Calculated properties

Within DFT (PBEsol), the (10-10) facet of Hf6CuAs2 [P-62m, hexagonal] (6.3 Å film) is found to have an electronic density of states near the Fermi level (within about 0.2 eV) of 1.270 states/eV per atom.
CaHgTi2O6 [R3, rhombohedral] was studied in G0W0 from r2SCAN, before the exciton, where its theoretical G0W0 band gap without excitonic effects equals 3.33 eV.